Calculations on HgGa₂S₄ (mercury thiogallate) (C2) with SevenNet-l3i5 (machine-learned potential) yield a unit cell volume of 331.6 Å³ and a number of formula units Z of 2. Calculations on ordered AlP₀.₆As₀.₄ (R3m) with PET-OMAD-S+D3(BJ) (machine-learned potential) yield a unit cell volume (hexagonal axes, 30 atoms) of 625.3 Å³. With r2SCAN, we obtain for Cd₂Sn₂AsP₃ (Pc) a unit cell volume of 421.1 Å³, a number of formula units Z of 2 and a volume per atom of 26.32 Å³. With r2SCAN, we obtain for LuCo4B4 (P42/n) a unit cell volume of 176.6 Å³ and a number of atoms in the cell of 18. Calculations on U₂O₂Cl₅ (Cmmm) with rMS-RPBEl yield a unit cell volume of 491.7 Å³ and a number of atoms in the cell of 18. Calculations on SiSe₂ (silicon diselenide) (C2) with TM yield a unit cell volume of 742.9 Å³ and a number of atoms in the cell of 24. With LDA, we obtain for ordered In₀.₅Al₁.₅O₃ (R3) a unit cell volume (hexagonal axes, 30 atoms) of 277.7 Å³. With r2SCAN, we obtain for Mg₂Ni₃N (R-3m) a unit cell volume (hexagonal axes, Z = 3) of 206.5 Å³. With optB88-vdW, we obtain for Ba2GaNbO6 (Fm-3m) a unit cell volume of 544.7 Å³ and a number of formula units Z of 4. Calculations on NbRuCoTi (F-43m) with PET-OMat-S (machine-learned potential) (remark: not the ground state) yield a unit cell volume of 236.8 Å³ and a number of formula units Z of 4. With PBEsol, we obtain for PdPtSi (Pm) a unit cell volume of 127.3 Å³ and a number of atoms in the cell of 9. With r2SCAN, we obtain for Sc₃As₂ (P4/mbm) a unit cell volume of 198.0 Å³ and a number of formula units Z of 2.